First-principles data

We ran DFT (r2SCAN) on CsPS₃ in Immm and found that its unit cell volume is 629.5 Å³, its number of atoms in the cell is 20 and its volume per atom is 31.48 Å³.
We ran MS1 on Ti3AuN in Pm-3m and found that its unit cell volume (Z = 1) is 69.86 Å³ and its volume per atom is 13.97 Å³.
When TaMoRu₃Co₃ in P-4m2 is calculated with DFT (LDA), the unit cell volume (Z = 1) is 100.2 Å³ and the volume per atom is 12.52 Å³.
We ran revPBE on AuCu3-type YSn3 in Pm-3m and found that its unit cell volume (4 atoms) is 108.9 Å³.
We ran vdW-DF-cx on tin sesquiselenide in C2/m and found that its unit cell volume is 254.0 Å³ and its number of atoms in the cell is 10.
When YZrFeAl3 in R3m is calculated with PET-OMat-S (machine-learned potential), the unit cell volume (hexagonal axes, 18 atoms) is 322.0 Å³.
When BaMgCuAs₂ in I-4m2 is calculated with hybrid DFT (HSE06) (remark: doubtful: it relaxed to a cell whose proportions differ from the given one's by over 8%), the unit cell volume (Z = 2) is 228.2 Å³ and the volume per atom is 22.82 Å³.
We ran DFT (PBEsol) on Mn4SSe3 in Cm (remark: not the ground state) and found that its unit cell volume is 375.5 Å³, its number of formula units Z is 2 and its volume per atom is 23.47 Å³.
We ran rev-vdW-DF2 on TaSe2 in Fmm2 and found that its unit cell volume is 271.3 Å³ and its number of atoms in the cell is 12.
When LaFeN₂ in I-42d is calculated with DFT (r2SCAN), the unit cell volume is 229.1 Å³, the number of formula units Z is 4 and the volume per atom is 14.32 Å³.
When LaPdCuSi₂ in I-4m2 is calculated with DFT (r2SCAN), the unit cell volume (10 atoms) is 177.3 Å³.
We ran DFT (LDA) on Hf₂CuIn in P4/mmm and found that its unit cell volume is 71.17 Å³ and its number of atoms in the cell is 4.
When LiZr2Ge2 in P4/mbm is calculated with DFT (r2SCAN), the unit cell volume is 182.8 Å³ and the number of formula units Z is 2.
We ran r2SCAN+D3(BJ)-ATM on HfVS₄ in P-3m1 and found that its unit cell volume (Z = 1) is 120.6 Å³.
When Zr₄CoGa₃ in Pmm2 is calculated with DFT (PBEsol), the unit cell volume is 144.2 Å³, the number of formula units Z is 1 and the volume per atom is 18.03 Å³.
We ran rVV10 on InSbSeTe₂ in Cm and found that its unit cell volume (10 atoms) is 310.4 Å³.